| Crystal | Symmetry | Functional | Result |
|---|---|---|---|
| K₂HI₂O₆Cl | Pca2₁ | r2SCAN, harmonic | entropy of lattice vibrations at 298 K at the r2SCAN level 330 J/(mol K); lowest wavenumber of the cell-doubling phonons calculated with r2SCAN (negative if imaginary) 21 1/cm; r2SCAN wavenumber of the highest optical mode at Γ excluding the non-analytical term 3054 1/cm; ⟨ωph⟩ (r2SCAN) 388 1/cm; phonon zero-point energy computed with the r2SCAN functional 72.1 meV atom⁻¹; max. imag. phonon freq. (r2SCAN, listed as negative, 0 if none) 0 1/cm |
| sodium scandium sulfide NaScS₂ | R-3m | r2SCAN, harmonic | entropy of lattice vibrations at 298 K at the r2SCAN level 109.2 J/(mol K); lowest wavenumber of the cell-doubling phonons calculated with r2SCAN (negative if imaginary) 65 1/cm; r2SCAN wavenumber of the highest optical mode at Γ excluding the non-analytical term 345 1/cm; ⟨ωph⟩ (r2SCAN) 210 1/cm; phonon zero-point energy computed with the r2SCAN functional 39.0 meV atom⁻¹; max. imag. phonon freq. (r2SCAN, listed as negative, 0 if none) 0 1/cm |
| holmium scandium oxide HoScO₃ | Pnma | r2SCAN, harmonic | entropy of lattice vibrations at 298 K at the r2SCAN level 102.0 J/(mol K); lowest wavenumber of the cell-doubling phonons calculated with r2SCAN (negative if imaginary) 26 1/cm; r2SCAN wavenumber of the highest optical mode at Γ excluding the non-analytical term 671 1/cm; ⟨ωph⟩ (r2SCAN) 335 1/cm; phonon zero-point energy computed with the r2SCAN functional 62.3 meV atom⁻¹; max. imag. phonon freq. (r2SCAN, listed as negative, 0 if none) 0 1/cm |
| cubic LiZnSb | - | r2SCAN+rVV10, harmonic | entropy of lattice vibrations at 298 K at the r2SCAN level 102.6 J/(mol K); lowest wavenumber of the cell-doubling phonons calculated with r2SCAN (negative if imaginary) 41 1/cm; r2SCAN wavenumber of the highest optical mode at Γ excluding the non-analytical term 299 1/cm; ⟨ωph⟩ (r2SCAN) 178 1/cm; phonon zero-point energy computed with the r2SCAN functional 33.1 meV atom⁻¹; high-to-low edge ratio of the lowest-lying vibrational band gap at the r2SCAN level (1 if no gap opens) 1.73 |